First-principles data

TaPt8 in I4/mmm | PET-MAD-S 1.6 (machine-learned potential) | unit cell volume (18 atoms): 278.7 Å³
CaMg3Ge8 in R-3m | r2SCAN | unit cell volume (hexagonal axes): 776.5 Å³ | number of atoms in the cell: 36
Ti2TcAl in Fm-3m | r2SCAN | unit cell volume (Z = 4): 245.4 Å³
loellingite iron diarsenide | PBEsol | unit cell volume (Z = 2): 87.97 Å³
Ba3OS2 in P-3m1 | HSE06 | unit-cell volume (6 atoms): 170.9 Å³
TaNb3Co4 in Pm | PBEsol | volume of the conventional unit cell: 111.4 Å³ | number of atoms in the cell: 8
Mn5Al6 in Immm | r2SCAN | unit cell volume (22 atoms): 311.8 Å³
SrCa2P2 in P-3m1 | r2SCAN | volume of the conventional unit cell: 143.7 Å³ | number of atoms in the cell: 5 | volume per atom: 28.73 Å³
Sn3Ge3C2 in R3m | r2SCAN | unit cell volume (hexagonal axes): 467.4 Å³ | number of atoms in the cell: 24 | volume per atom: 19.47 Å³
La2CdCuSi2 in P-6m2 | MACE-MPA-0 (machine-learned potential) | unit cell volume: 140.5 Å³ | number of atoms in the cell: 6 | volume per atom: 23.41 Å³
cuprous chromite in Cmcm | optPBE-vdW | unit-cell volume: 178.2 Å³ | number of atoms in the cell: 16
Be2Ag4SiGeSe8 in Amm2 | r2SCAN | cell volume V: 727.0 Å³ | number of atoms in the cell: 32